Calculated properties

[DFT-PBE] Ag1 Br1 I1 K1 (R3m): unit-cell volume (hexagonal axes) = 405.9 Å³, number of atoms in the cell = 12, volume per atom = 33.82 Å³
[DFT-PBEsol] MoBr3 (molybdenum tribromide) (R-3c) (remark: not the ground state): unit-cell volume (hexagonal axes) = 616.6 Å³, number of formula units Z = 6, volume per atom = 25.69 Å³
[DFT-r2SCAN] Co3 Te4 Zn1 (P-43m): unit-cell volume = 215.8 Å³, number of formula units Z = 1, volume per atom = 26.97 Å³
[DFT-r2SCAN] spinel Y2MgTe4: unit-cell volume (Z = 8) = 1972 Å³
[r²SCAN+U] Co1 Fe3 Ni2 O8 (Imm2): unit-cell volume (Z = 2) = 289.8 Å³
[PET-OMAD-S (machine-learned potential)] Ag2Cd2I5Cl (Cm) (remark: doubtful: it relaxed to a cell whose proportions differ from the given one's by over 8%): unit-cell volume = 669.9 Å³, number of atoms in the cell = 20, volume per atom = 33.50 Å³
[PET-OMat-S (machine-learned potential)] Fe1 La1 Mn1 Si2 (I-4m2): unit-cell volume = 167.8 Å³, number of atoms in the cell = 10, volume per atom = 16.78 Å³
[r²SCAN+rVV10] Ga5 N4 Sb1 (R3m): unit-cell volume (hexagonal axes) = 433.6 Å³, number of formula units Z = 3
[r²SCAN+U] α-MnTe (P63/mmc): unit-cell volume (4 atoms) = 101.6 Å³
[r²SCAN+rVV10] Se1 Te4 (P3_121): unit-cell volume = 489.8 Å³, number of formula units Z = 3
[r²SCAN+rVV10] Br7 Cs2 I1 (I4/mmm): unit-cell volume = 808.4 Å³, number of formula units Z = 2
[HISS] Sn3 Y1 (I4/mmm): unit-cell volume = 840.2 Å³, number of atoms in the cell = 32, volume per atom = 26.26 Å³
[DFT-r2SCAN] Ca2 Ge3 Mg1 Rh4 (P-4m2): unit-cell volume (10 atoms) = 180.1 Å³
[DFT-r2SCAN] Mg1 O2 Zn1 (C2/m): unit-cell volume = 152.2 Å³, number of atoms in the cell = 16
[DFT-r2SCAN] K2CaSi4O10 (P-1): unit-cell volume (Z = 2) = 517.1 Å³, volume per atom = 15.21 Å³
[DFT-PBEsol] WGe2 (tungsten digermanide) (P6_222): unit-cell volume = 134.6 Å³, number of formula units Z = 3
[vdW-DF3-opt2] LaYMn2Os2P4 (C222): unit-cell volume = 315.5 Å³, number of atoms in the cell = 20
[DFT-PBEsol] GaTaO4 (gallium tantalate) (C2/m): unit-cell volume = 300.0 Å³, number of atoms in the cell = 24
[DFT-PBE] Ge1 Mn2 Ni2 Si1 (Pmc2_1): unit-cell volume = 149.6 Å³, number of atoms in the cell = 12
[DFT-r2SCAN] Sc2 Zn1 Zr1 (P4mm): unit-cell volume = 86.32 Å³, number of atoms in the cell = 4, volume per atom = 21.58 Å³
[DFT-PBEsol] CoNiGeSi (Pmmm): unit-cell volume = 45.90 Å³, number of atoms in the cell = 4
[r²SCAN+rVV10] He2 Ni1 O2 (R-3m): unit-cell volume (hexagonal axes, Z = 9) = 567.0 Å³, volume per atom = 12.60 Å³
[MACE-MPA-0 (machine-learned potential)] Ge2 Mo1 Si6 W3 (Pm): unit-cell volume = 167.1 Å³, number of atoms in the cell = 12
[rSCAN] As3 Ga4 P1 (Amm2): unit-cell volume (16 atoms) = 353.7 Å³